Formula  Space group  Functional  Remark  Result
HfMnNiZn2Ge4  Cm  r2SCAN  the magnetic order is undecided  net moment 3.24 μB/formula unit
TaFePbSrO₆  F4̄3m  HSE06  not the ground state  magnetic moment per formula unit 5.0 μB
Ba2Au2SnAs  P-6m2  r2SCAN  -  total magnetic moment 0.26 μB/formula unit
K4Mg3AlTe4SCl3  P1  r2SCAN  -  magnetic moment 0.00 μB/formula unit